Br$_3$Cl$_3$Cs$_2$KMo (No. 42) by LDA → volume of the unit cell 1205 Å³, number of atoms in the cell 40
B$_{12}$C$_2$Si (No. 8) by r²SCAN → volume of the unit cell 238.5 Å³, number of formula units Z 2
TlGaSe2 (I4/mcm) by r²SCAN → volume of the unit cell 427.2 Å³, number of atoms in the cell 16
α-GeSe (No. 62) by LDA → volume of the unit cell 174.1 Å³, number of atoms in the cell 8
B$_4$Mo$_3$V (No. 6) by SevenNet-0 (machine-learned potential) → volume of the unit cell (8 atoms) 81.23 Å³
Ca$_2$SSe$_4$Zn$_3$ (No. 160) by r²SCAN → volume of the unit cell (hexagonal axes) 789.2 Å³, number of atoms in the cell 30, volume per atom 26.31 Å³
CsNaO$_2$Zn (No. 15) by r²SCAN-L → volume of the unit cell 332.0 Å³, number of formula units Z 4, volume per atom 16.60 Å³
CdIn$_2$IrRb (No. 123) by r²SCAN → volume of the unit cell 143.7 Å³, number of atoms in the cell 5
Ca$_3$N$_4$ (No. 2) by r²SCAN → volume of the unit cell (Z = 2) 216.4 Å³, volume per atom 15.46 Å³
CsGeI$_3$ (No. 160) by r²SCAN+rVV10 → volume of the unit cell (hexagonal axes) 630.3 Å³, number of atoms in the cell 15
Hf$_2$N$_5$W$_3$ (No. 187) by rSCAN → volume of the unit cell (10 atoms) 107.2 Å³, volume per atom 10.72 Å³
NaCl-type SeY by PBE → volume of the unit cell (Z = 4) 192.1 Å³
MgSb$_2$Te$_4$ (No. 166) by vdW-DF3-opt2 → volume of the unit cell (hexagonal axes, 21 atoms) 650.4 Å³
NiAs-type AuSn by PET-MAD-S 1.6 (machine-learned potential) → volume of the unit cell 91.90 Å³, number of formula units Z 2
K2AuAgS2 (C2/m) by SevenNet-l3i5 (machine-learned potential) → volume of the unit cell (12 atoms) 396.5 Å³, volume per atom 33.04 Å³
In$_2$PSb (No. 8) by LDA → volume of the unit cell (8 atoms) 184.6 Å³